DFT results

Compound; Symmetry; Case; measured; Theory; Remark; Result
Br₆Rb₃Sn; R-3; -; -; r²SCAN+rVV10; -; elastic modulus c15 -0.2 GPa
CaNi2O4; I41/amd; -; -; r²SCAN+U; "has imaginary modes; without LO-TO splitting"; highest phonon wavenumber at q = 0 (without LO–TO splitting) 675 1/cm
AsFHg₂O₄; C2/c; La atom occupying a Hg lattice site, Wyckoff position 8f (0.05, 0.25, 0.49), chemical potentials set by the host's decomposition products; -; r²SCAN with HSE06 band edges; further charges may be stable; formation energy at the VBM for charge state 0 1.65 eV
AlAs; -; vacancy–C defect pair (Va(Al)–C(As)); -; HSE06; "C_As–v_Al can rearrange into a lower defect; another spin is within 0.1 eV"; "total spin moment for q = -1 3 μB; total spin moment for q = -2 2 μB"
F₄LiPu; I4₁/a; -; -; r2SCAN; -; absolute local spin moment on Pu including SOC 4.28 μB
La₂O₆TiV; P2₁/c; -; -; r2SCAN; -; net magnetic moment μ 0.0 μ_B/atom
hexagonal Li2O2; P63/mmc; electrons; -; PBEsol on HSE06 bands; -; "total DOS mass md* at T = 300 K 1.3 mₑ; effective density of states N_eff at 300 K 3.9 ×10¹⁹ per cm³; calculated Seebeck coefficient S at 300 K and 1 × 10¹⁸ cm⁻³ -470 uV/K; calculated maximum power factor S²σ at T = 300 K 3.6 μW/(cm K²); electronic contribution to the dielectric constant 2.70; static dielectric constant 8.6"
CrCu₃Ni₁₂; P4/mmm; -; -; r2SCAN; -; "shortest Ni–Cu bond length 2.47 Å; smallest nickel–nickel separation d_min 2.47 Å; shortest Cr–Ni bond length 2.48 Å"
Br₆GeNa₂Pb; R3; -; -; r²SCAN+rVV10; -; "mh* (ab plane) 0.50 mₑ; hole mass parallel to the c-axis 0.52 mₑ"
As₂Mg₂Sr; P-3m1; -; -; r²SCAN + SOC; -; "Sa (undoped, 900 K) -508 uV/K; thermopower S (undoped, c direction, 900 K) 391 uV/K"
GeLaPd₂Pt; I4mm; -; -; r2SCAN; -; worst-axis ρ0λ 18.4 ×10⁻¹⁶ Ω m²
Ca₃InMg₂Pt₃; Amm2; -; -; r2SCAN; -; formation energy per atom -0.9 eV atom⁻¹
monoclinic Cu₂S₃Sn; -; -; -; HSE06 + SOC; -; "intrinsic charge-carrier density (ni, 300 K) 7.2e+13 per cm³; intrinsic charge-carrier density (ni, 600 K) 7e+16 per cm³; intrinsic charge-carrier density (ni, 900 K) 1e+18 per cm³"
CuFeNi₂; P4/mmm; constrained to the FePd₂Cu lattice; -; PET-OMat-S (machine-learned potential); -; lowest zone-centre optic mode frequency (negative when imaginary) 97.42 1/cm
PrBi2O4Br; P4/mmm; holes; -; HSE06; -; "thermoelectric power (TEP) at 900 K with doping of 1e+18 per cubic centimetre 728 uV/K; thermoelectric power (TEP) at 900 K with doping of 1e+19 per cubic centimetre 530 uV/K; thermoelectric power (TEP) at 900 K with doping of 1e+20 per cubic centimetre 334 uV/K; thermoelectric power (TEP) at 900 K with doping of 1e+21 per cubic centimetre 156 uV/K"
AuIn3Sn; C2/m; -; -; r2SCAN; -; "volume-normalised absorption cross-section of a small spherical particle in water over 400–700 nm 8.0 μm²/μm³; volume-normalised absorption cross-section of a small spherical particle in water over 700–1350 nm 1.8 μm²/μm³"
Se₂Sn; R-3m; -; Se2Sn (CdI2 type, P-3m1): smallest direct gap 1.62 eV (single crystal, 300 K, forbidden direct transitions, optical absorption edge); HSE03; -; computed direct band gap 1.265 eV
AlIn₅P₆; P-31m; -; -; PET-OMat-S (machine-learned potential); -; "G_VRH 13.30 GPa; isotropic Young's modulus in the Voigt–Reuss–Hill (VRH) scheme 37.55 GPa; maximum zone-centre phonon frequency ω_max of the modelled cell 265.3 1/cm; ν (Hill average) 0.412; longitudinal sound velocity vl (polycrystalline) 4.112 km/s; shear sound speed (polycrystalline) 1.594 km/s"
alpha-P₂Zn; P4₃2₁2; C atom occupying a P lattice site, 8b (0.01 0.02 0.37), allowed μi giving the lowest defect E_form; -; r²SCAN with HSE06 band edges; -; "formation energy at the VBM for charge state +1 2.88 eV; formation energy at the VBM for charge state 0 2.52 eV; formation energy at the VBM for charge state -1 3.06 eV"
Cu₂O₂Pb; C2/c; -; -; r2SCAN; -; "ρ 8.09 g/cm3; decomposition energy (negative if stable) 15 meV atom⁻¹; cohesive energy per atom 4.05 eV atom⁻¹"
ordered CdBe₂S₂.₅Se₀.₅; R3m; -; -; HSE06; -; lowest zone-centre optic mode frequency (negative when imaginary) 36.60 1/cm
Ga₃Pt₁₂Sn; P4/mmm; -; -; r2SCAN; -; "plasma energy ħω_p 2.83 eV; rms Fermi velocity ⟨v_F²⟩^(1/2) 2.93 ×10⁵ m/s; resistivity–mean free path product (ρλ) 19.2 ×10⁻¹⁶ Ω m²; minimum unscreened plasma frequency 2.50 eV; maximum Drude plasma frequency 2.98 eV; ρλ product along the best axis 17.2 ×10⁻¹⁶ Ω m²"
Ga₂GeMgN₄; Pc; -; -; r2SCAN; -; computed minimum direct band gap 2.65 eV
S₄SbSc₆; Cmcm; -; -; r2SCAN; -; ρ 4.05 g/cm3
B₄Ti₃W; Pm; -; -; r2SCAN; -; bulk modulus K 253 GPa
ordered In₀.₅Ga₀.₅YN₂; R3m; uniaxial strain ε = +2.4% along [11-20]; -; LDA; -; computed direct band gap 0.723 eV
Ge₄N₆Sr₁₁; P4/nbm; -; -; r2SCAN; -; non-SOC r2SCAN band gap 0.33 eV
PdSe; P4₂/mbc; vacant Pd site, Wyckoff position 8h (0.23, 0.36, 0); -; r²SCAN with HSE06 band edges; -; number of unpaired spins in charge state -1 1
ordered MgIn₁.₇₅Al₀.₂₅; P-3m1; -; -; r2SCAN; -; volume per atom 23 Å3/atom
Ga₂LaNi₃; P6/mmm; -; -; r2SCAN; -; "interband imaginary permittivity ε″ at 3 eV 12; interband imaginary permittivity ε″ at 5 eV 9.7"
HfKO₆TiY; F-43m; -; -; LDA; -; computed direct band gap 2.201 eV
Ag₄AuLa; F-43m; -; -; r2SCAN; -; "electron occupation of the 5d subshell per lanthanum atom 2.5; mean energy of the filled lanthanum 5d states measured from the Fermi level -2.51 eV; electron occupation of the 4f subshell per lanthanum atom 0.2; mean energy of the filled lanthanum 4f states measured from the Fermi level -2.56 eV; electron occupation of the 4d subshell per silver atom 9.8; mean energy of the filled silver 4d states measured from the Fermi level -5.06 eV"